First-principles data

Formula	Space group	System	Method	Result
rhombohedral N3Na	-	+1% uniaxial strain along [11-20]	SevenNet-0 (machine-learned potential)	strain energy 0.134 meV per atom; uniaxial tensile stress (negative in compression) 0.285 GPa
zinc-blende AlAs	F-43m	+1.5% uniaxial strain along [001]	PBE	strain energy 1.211 meV per atom; uniaxial tensile stress (negative in compression) 1.119 GPa
BiIn2Sb	R3m, rhombohedral	+1.6% biaxial strain in the (0001) plane	PBE+D3(BJ)	strain energy 4.196 meV per atom; average in-plane stress (tensile positive) 1.103 GPa
orthorhombic S2Si	Ibam, orthorhombic	+1.2% uniaxial strain along [100]	r²SCAN+rVV10	strain energy 0.041 meV per atom; uniaxial tensile stress (negative in compression) 0.065 GPa